First-principles data

## O4V3 (I4_1md)
r2SCAN+U results
largest altermagnetic splitting: 0.15 eV
mean altermagnetic splitting: 0.033 eV
lead of the best altermagnetic order over the best other: 3.0 meV per magnetic atom

## BaFe2O3 (I4_1/amd)
r2SCAN results
largest altermagnetic splitting: 0.61 eV
mean altermagnetic splitting: 0.153 eV
lead of the best altermagnetic order over the best other: 19.8 meV per magnetic atom